First-principles data

YLaAl4 [F-43m]; PBEsol; νH 0.223; longitudinal acoustic velocity (polycrystalline average) 5.724 km s⁻¹; transverse sound velocity vt of the polycrystalline aggregate 3.420 km s⁻¹; ΘD (elastic) 409.2 K